Calculated properties

According to DFT-PBEsol, orthorhombic La₂Cu₂Cd (Immm, No. 71) has a conventional cell volume (Z = 2) of 225.7 Å³. At the DFT (r2SCAN) level, triclinic NaMoO₃ (P1̄, No. 2) shows a unit-cell volume (Z = 2) of 126.1 Å³. At the PET-OMAD-S (machine-learned potential) level, trigonal In₂Ga₄P₃Sb₃ (P3m1, No. 156) shows a conventional cell volume of 311.3 Å³ and a number of atoms in the cell of 12. According to PET-OMAD-S (machine-learned potential), tetragonal LuPd₂Si₂ (I4/mmm, No. 139) has a cell volume V (Z = 2) of 163.0 Å³. At the HSE06+D3 level, AuS2Br (C2221) shows a volume of the conventional unit cell of 432.2 Å³ and a number of formula units Z of 4. At the r2SCAN+rVV10 level, tetragonal Cs₃NiH₄F (P4/mmm, No. 123) shows a cell volume V (Z = 1) of 189.0 Å³. According to DFT (r2SCAN), Cd3MgSTe3 (R3m) has a cell volume V (hexagonal axes) of 774.1 Å³ and a number of atoms in the cell of 24. At the DFT (r2SCAN) level, orthorhombic ZrRhGe₂ (Pbam, No. 55) shows a conventional cell volume (Z = 12) of 790.1 Å³. According to DFT-PBEsol, SnSi3O8 (P2/m) has a unit cell volume of 106.5 Å³ and a number of formula units Z of 1. At the DFT (r2SCAN) level, Rh5Pt6Cu (Immm) shows a volume of the conventional unit cell of 345.8 Å³ and a number of atoms in the cell of 24. At the PET-OMAD-S (machine-learned potential) level, tetragonal SnOS (P4/nmm, No. 129) shows a unit cell volume (Z = 2) of 92.16 Å³. At the AM05 level, monoclinic SrV₂O₆ (C2/m, No. 12) shows a unit-cell volume (Z = 2) of 273.7 Å³ and a volume per atom of 15.21 Å³. According to DFT (r2SCAN), CdGa2SiO6 (C2/c) has a unit cell volume (Z = 4) of 491.2 Å³. According to vdW-DF-cx, rhombohedral LiAsF₆ (R3̄, No. 148) has a unit cell volume (hexagonal axes, Z = 3) of 288.9 Å³ and a volume per atom of 12.04 Å³. According to DFT-PBEsol, monoclinic Hf₅ZrGa₂N₂ (Cm, No. 8) has a cell volume V of 322.4 Å³ and a number of formula units Z of 2. At the Stillinger-Weber (force field) level, tetragonal Cd₄SeTe₃ (P4̄m2, No. 115) shows a unit cell volume of 258.7 Å³ and a number of formula units Z of 1. At the DFT (r2SCAN) level, orthorhombic Sc₃RuIr₂P₃ (Amm2, No. 38) shows a unit cell volume (18 atoms) of 271.2 Å³. According to vdW-DF, orthorhombic YFBr₂ (Immm, No. 71) has a unit cell volume (8 atoms) of 246.4 Å³. According to DFT (r2SCAN), La12Fe6Zn (Immm) has a volume of the unit cell (38 atoms) of 1074 Å³ and a volume per atom of 28.26 Å³. At the PET-MAD-S 1.6 (machine-learned potential) level, hexagonal K₅AgSe₃ (P6̄2m, No. 189) shows a volume of the conventional unit cell (9 atoms) of 327.0 Å³. At the optB88-vdW level, tetragonal SrAg₂S₂ (I4/mmm, No. 139) shows a unit-cell volume of 218.5 Å³ and a number of atoms in the cell of 10. At the DFT (LDA) level, InGaN2 (Pm) shows a cell volume of 210.0 Å³ and a number of atoms in the cell of 16. According to DFT (LDA), orthorhombic ordered Rb₀.₅Li₀.₅I (Cmcm, No. 63) has a unit cell volume (16 atoms) of 581.3 Å³. According to DFT (r2SCAN), tetragonal PrY₃Zn₂ (P4/mmm, No. 123) has a unit cell volume (6 atoms) of 160.4 Å³ and a volume per atom of 26.73 Å³. According to DFT (r2SCAN), CaZnSi (P63/mmc) has a cell volume V (Z = 2) of 126.2 Å³. At the DFT (r2SCAN) level, tetragonal HfZr₃Si₄Se₂S₂ (I4mm, No. 107) shows a cell volume of 432.8 Å³ and a number of formula units Z of 2. According to DFT (r2SCAN), SrNbO3 (Pnma) has a cell volume V of 261.6 Å³ and a number of formula units Z of 4. According to GFN1-xTB (tight binding), Zr4CuAuSe8 (F-43m) has a volume of the unit cell (Z = 4) of 1329 Å³ and a volume per atom of 23.73 Å³. According to r2SCAN+rVV10, RbAg2ZrBr8 (P-1) has a volume of the unit cell of 374.3 Å³, a number of atoms in the cell of 12 and a volume per atom of 31.19 Å³. At the r2SCAN+rVV10 level, orthorhombic Mg₂Sc₂O₅ (Cmcm, No. 63) shows a volume of the conventional unit cell (36 atoms) of 371.5 Å³. According to PET-OMat-S+D3(BJ) (machine-learned potential), tetragonal CI₄ (I4̄2m, No. 121) has a cell volume of 360.2 Å³ and a number of formula units Z of 2. According to PET-OMAD-S (machine-learned potential), rhombohedral Co₃NiSi₈ (R3̄m, No. 166) has a unit-cell volume (hexagonal axes) of 452.8 Å³ and a number of atoms in the cell of 36.